Calculated properties

GeC [Cm]
functional: GFN1-xTB (tight binding)
cell volume V (20 atoms): 258.3 Å³

CsCl-type AlPd
functional: r2SCAN meta-GGA
conventional cell volume (Z = 1): 28.43 Å³
volume per atom: 14.21 Å³

CHf2N2Ta [I4mm, no. 107]
functional: vdW-DF3-opt1
unit cell volume: 136.7 Å³
number of formula units Z: 2

CdTe2Zn [R3m, no. 160]
functional: WC
unit cell volume (hexagonal axes): 738.4 Å³
number of formula units Z: 6
volume per atom: 30.77 Å³

cobalt [Fm-3m, no. 225]
functional: SCAN
volume of the conventional unit cell: 42.76 Å³
number of atoms in the cell: 4

Pt7Ag4 [R-3m]
functional: r2SCAN meta-GGA
cell volume V (hexagonal axes): 521.7 Å³
number of formula units Z: 3
volume per atom: 15.81 Å³

cubic perovskite BaNbO3 [Pm-3m, no. 221]
functional: vdW-DF3-opt2
volume of the conventional unit cell (5 atoms): 69.05 Å³

Ag3Hf2Rh [P4mm, no. 99]
functional: r2SCAN meta-GGA
unit cell volume: 106.7 Å³
number of formula units Z: 1

CuAu-I ordered InGaAs2 [P-4m2]
functional: PET-MAD-S 1.6 (machine-learned potential)
unit cell volume (4 atoms): 102.3 Å³

YInAl [P63/mmc]
functional: r2SCAN meta-GGA
volume of the unit cell (Z = 4): 276.0 Å³

BaO3Ta [Pm-3m, no. 221]
functional: PBE+U
unit-cell volume (5 atoms): 69.90 Å³
volume per atom: 13.98 Å³

Gd2Zn17 [R-3m, no. 166]
functional: r2SCAN meta-GGA
cell volume V (hexagonal axes, 57 atoms): 886.9 Å³
volume per atom: 15.56 Å³

Br6In2NaY [R3, no. 146]
functional: DFT (PBEsol)
volume of the conventional unit cell (hexagonal axes, 30 atoms): 1001 Å³
volume per atom: 33.37 Å³

I6LiMnTi [P312, no. 149]
functional: r²SCAN+U+rVV10
conventional cell volume (9 atoms): 288.8 Å³

hexagonal lithium zinc antimonide
functional: r2SCAN meta-GGA
conventional cell volume (Z = 2): 121.3 Å³
volume per atom: 20.22 Å³

AgBa3Rh [P21/m, no. 11]
functional: r2SCAN meta-GGA
unit cell volume (10 atoms): 373.2 Å³

BrTeY [P4/nmm, no. 129]
functional: PET-OMat-S+D3(BJ) (machine-learned potential)
cell volume: 160.8 Å³
number of atoms in the cell: 6

PtSn [Pm-3m]
functional: MS0
unit cell volume: 36.10 Å³
number of atoms in the cell: 2
volume per atom: 18.05 Å³

potassium chloride [Cmcm, no. 63]
functional: HSE06+D3
volume of the unit cell: 220.2 Å³
number of atoms in the cell: 8

F3FeHg [C2/m, no. 12]
functional: r²SCAN+U
unit cell volume (20 atoms): 414.2 Å³
volume per atom: 20.71 Å³

ordered GeS0.25Se0.25Te0.5 [Pm, no. 6]
functional: rev-vdW-DF2
conventional cell volume: 203.7 Å³
number of atoms in the cell: 8

ordered In0.375Ga0.5Al0.125P [Pm, no. 6]
functional: PET-OMAD-S (machine-learned potential)
unit cell volume (16 atoms): 353.6 Å³
volume per atom: 22.10 Å³

Ag3Al4 [R-3m, no. 166]
functional: r2SCAN meta-GGA
cell volume (hexagonal axes): 345.7 Å³
number of atoms in the cell: 21
volume per atom: 16.46 Å³

NaAg2SbS3 [Cc]
functional: r²SCAN+rVV10
unit-cell volume (28 atoms): 646.0 Å³

CuPtSc2V2 [P4/mmm, no. 123]
functional: DFT (PBEsol)
cell volume V (6 atoms): 95.33 Å³

ordered Cd0.5Zn0.5S [P-4m2, no. 115]
functional: DFT (PBEsol)
cell volume V (4 atoms): 88.68 Å³

Ba2CdF6 [P-3m1]
functional: SevenNet-0+D3(BJ) (machine-learned potential)
conventional cell volume (9 atoms): 147.2 Å³

bismuth antimonate [I41/a, no. 88]
functional: r²SCAN+D3(BJ)
unit cell volume (24 atoms): 323.4 Å³

Gd2MgGe2H [P4/mbm]
functional: r2SCAN meta-GGA
cell volume V (Z = 2): 224.8 Å³
volume per atom: 18.73 Å³

C3TaU2 [R-3m, no. 166]
functional: BEEF-vdW
cell volume V (hexagonal axes): 242.3 Å³
number of formula units Z: 3

BiPd2Zn [Fm-3m, no. 225]
functional: PET-OMAD-S (machine-learned potential)
unit cell volume (Z = 4): 275.4 Å³

Ba12PbS28Zn12Zr [I4/m, no. 87]
functional: HSEsol
conventional cell volume: 2581 Å³
number of atoms in the cell: 108